Computed values

- YTeCl (space group P4/nmm, No. 129): vdW-DF2 shear modulus (Hill average) 25.45 GPa, Young's modulus (Hill average) 66.40 GPa, elastic constant C11 81.26 GPa, elastic constant C12 48.95 GPa, elastic constant C13 36.04 GPa
- Ag2CdSiSeTe3 (space group P1, No. 1), ordered, space group P1, 42% unlike pairs: PET-OMAD-S (machine-learned potential) shear modulus (Hill average) 14.56 GPa, Young's modulus (Hill average) 39.56 GPa, highest zone-centre vibration of the computed cell 373.0 cm⁻¹, energy relative to the Cm order with 50% unlike pairs 2.185 meV/atom, Poisson's ratio (Hill average) 0.359, longitudinal speed of sound in a polycrystal 3.369 km/s
- ScSiSe3 (space group R-3, No. 148): rVV10 shear modulus (Hill average) 19.01 GPa, Young's modulus (Hill average) 47.87 GPa, elastic constant C11 98.26 GPa, elastic constant C12 24.97 GPa, elastic constant C13 12.56 GPa, elastic constant C33 37.58 GPa
- bismuth antimonate (space group Cmmm, No. 65): SG4 shear modulus (Hill average) 59.86 GPa, Young's modulus (Hill average) 158.9 GPa, Poisson's ratio (Hill average) 0.328, longitudinal speed of sound in a polycrystal 5.526 km/s, transverse speed of sound in a polycrystal 2.798 km/s
- Ba2TiMnO6 (space group Fm-3m, No. 225): PET-OMat-S (machine-learned potential) (remark: not the ground state) shear modulus (Hill average) 99.67 GPa, Young's modulus (Hill average) 243.4 GPa, elastic constant C11 246.9 GPa, elastic constant C12 94.52 GPa, elastic constant C44 119.3 GPa, Poisson's ratio (Hill average) 0.221
- CaCdSn2O6 (space group Imm2, No. 44): SevenNet-0+D3(BJ) (machine-learned potential) shear modulus (Hill average) 67.35 GPa, Young's modulus (Hill average) 176.9 GPa, Poisson's ratio (Hill average) 0.313, longitudinal speed of sound in a polycrystal 6.236 km/s, transverse speed of sound in a polycrystal 3.251 km/s, elastic Debye temperature 464.6 K
- YGaCO (space group R-3m), on the lattice of YAlCO: SevenNet-0 (machine-learned potential) shear modulus (Hill average) 70.29 GPa, Young's modulus (Hill average) 185.8 GPa, elastic constant C11 301.0 GPa, elastic constant C12 128.9 GPa, elastic constant C13 128.8 GPa, elastic constant C33 212.1 GPa
- ZnInSiN3 (space group Cc, No. 9): DFT-PBEsol shear modulus (Hill average) 87.95 GPa, Young's modulus (Hill average) 226.5 GPa, Poisson's ratio (Hill average) 0.287, longitudinal speed of sound in a polycrystal 7.086 km/s, transverse speed of sound in a polycrystal 3.870 km/s, elastic Debye temperature 564.5 K